First-principles data

[hybrid DFT (HSE06)] K3Ce2TiS6 in C2/m: calculated energy band gap = 2.25 eV
[hybrid DFT (HSE06)] AuCuZn2 in Pmmn, (100) surface, 6.6 Å film: calculated energy band gap = 0.00 eV
[DFT (r2SCAN)] SrZnGa2Ge in Imm2: calculated energy band gap = 0.00 eV
[GW (G₀W₀@r2SCAN)] Bi₁₄MoO₂₄ in No. 1, start: r²SCAN: calculated energy band gap = 4.12 eV